Calculations on GaPO4 (space group I-4) with DFT-PBE yield a unit cell volume of 178.1 Å³, a number of atoms in the cell of 12 and a volume per atom of 14.84 Å³.
Calculations on orthorhombic strontium palladium oxide (Sr3Pd2O5) (space group Immm) with DFT-r2SCAN yield a unit cell volume of 293.6 Å³ and a number of atoms in the cell of 20.
With PET-OMat-S (machine-learned potential), we obtain for rock-salt TiN (space group Fm-3m) a unit cell volume (Z = 4) of 76.99 Å³ and a volume per atom of 9.624 Å³.
Calculations on LiPdGa6 (space group P4/mmm) with MS2 yield a unit cell volume (8 atoms) of 143.3 Å³.
With HSEsol+SOC, we obtain for Ti3C2N (space group P-3m1) a unit cell volume (Z = 1) of 57.42 Å³ and a volume per atom of 9.571 Å³.
With DFT-PBEsol, we obtain for tetragonal intermetallic TiCuAl4 (space group P4/mmm) a unit cell volume of 106.3 Å³ and a number of formula units Z of 1.
Calculations on rhombohedral tantalum gold sulfide (Ta14AuS2) (space group R-3) with DFT-r2SCAN yield a unit cell volume (hexagonal axes) of 880.8 Å³, a number of atoms in the cell of 51 and a volume per atom of 17.27 Å³.
With DFT-PBEsol, we obtain for tetragonal intermetallic Cr2Ru (space group I4/mmm) a unit cell volume of 72.00 Å³ and a number of atoms in the cell of 6.
Calculations on orthorhombic intermetallic Ti2Al (space group Cmcm) with DFT-r2SCAN yield a unit cell volume (Z = 4) of 197.7 Å³.
With DFT-r2SCAN, we obtain for cubic intermetallic PtCdBi (space group F-43m) a unit cell volume (12 atoms) of 282.1 Å³ and a volume per atom of 23.51 Å³.
With DFT-HSE06, we obtain for orthorhombic ZnAs a unit cell volume of 314.9 Å³ and a number of atoms in the cell of 16.
Calculations on hexagonal scandium tin antimonide (Sc10Sn3Sb3) (space group P-62m) with DFT-r2SCAN yield a unit cell volume (16 atoms) of 369.8 Å³.
With DFT-PBE, we obtain for L12 YAl3 a unit cell volume of 77.28 Å³ and a number of atoms in the cell of 4.
Calculations on rhombohedral thallium scandium fluoride (TlScF6) (space group R-3) with DFT-PBEsol (remark: doubtful: two programs disagree under PBEsol) yield a unit cell volume (hexagonal axes, Z = 3) of 391.2 Å³.
With DFT-r2SCAN, we obtain for orthorhombic intermetallic Sc3Zr2In (space group Pmc2_1) a unit cell volume (Z = 2) of 281.9 Å³.
With DFT-PBEsol, we obtain for tetragonal intermetallic Ta2Ru (space group I4/mmm) a unit cell volume of 97.20 Å³, a number of formula units Z of 2 and a volume per atom of 16.20 Å³.
With DFT-r2SCAN, we obtain for monoclinic intermetallic PdCu3Zn (space group C2/m) a unit cell volume (Z = 4) of 251.8 Å³.
With MS-PBEl, we obtain for Cs2NpBr6 (space group Fm-3m) (remark: doubtful: the cells may be in different spin or electronic states, so their differences needn't come from the stated change) a unit cell volume (Z = 4) of 1593 Å³.
Calculations on orthorhombic intermetallic PrNi (space group Cmcm) with revPBE yield a unit cell volume of 185.9 Å³ and a number of atoms in the cell of 8.
Calculations on tetragonal yttrium tantalum oxide (YTaO4) (space group P-4m2) with SevenNet-0 (machine-learned potential) yield a unit cell volume of 69.63 Å³ and a number of formula units Z of 1.
With r2SCAN+SOC, we obtain for tetragonal intermetallic Cd3Pt4Zn (space group I4/mmm) a unit cell volume of 260.7 Å³ and a number of atoms in the cell of 16.
Calculations on hexagonal intermetallic SmPd2Pb (space group P6_3/mmc) with DFT-r2SCAN yield a unit cell volume of 171.5 Å³, a number of atoms in the cell of 8 and a volume per atom of 21.44 Å³.
Calculations on cubic intermetallic LiPd2Sn (space group Fm-3m) with MACE-MPA-0 (machine-learned potential) yield a unit cell volume of 255.8 Å³ and a number of atoms in the cell of 16.
With r2SCAN+rVV10, we obtain for BaAu2S2 (space group I41/amd) a unit cell volume (20 atoms) of 526.0 Å³.
With DFT (LDA), we obtain for SrCaS2 (space group R-3m) a unit cell volume (hexagonal axes) of 284.5 Å³, a number of formula units Z of 3 and a volume per atom of 23.71 Å³.
With DFT-r2SCAN, we obtain for Cs2RhTlH6 (space group Fm-3m) a unit cell volume (Z = 4) of 673.6 Å³.
With OFR2, we obtain for cubic gold palladium antimonide (AuPdSb) (space group P2_13) a unit cell volume of 245.3 Å³, a number of formula units Z of 4 and a volume per atom of 20.44 Å³.
Calculations on Ca2CuO2I (space group R-3m) with LDA+U yield a unit cell volume (hexagonal axes, Z = 3) of 347.0 Å³.
With DFT-PBEsol, we obtain for L12 TiAl3 a unit cell volume (Z = 1) of 61.55 Å³.
With DFT-r2SCAN, we obtain for trigonal nickel hafnium arsenide (Ni2HfAs2) (space group P-3m1) a unit cell volume (5 atoms) of 78.91 Å³ and a volume per atom of 15.78 Å³.
Calculations on rhombohedral cadmium hafnium oxide (CdHfO3) (space group R32) with DFT-r2SCAN yield a unit cell volume (hexagonal axes, 30 atoms) of 394.2 Å³.
Calculations on tetragonal lanthanum yttrium sulfide (LaYS2) (space group P4/mmm) with DFT-PBE yield a unit cell volume of 93.68 Å³ and a number of atoms in the cell of 4.